Computed values

Formula  System  Functional  r²SCAN adsorption energy E_ads of molecularly adsorbed CH4 [eV]
half-Heusler TaPtGa  (1 1 0) slab  r2SCAN meta-GGA  -0.57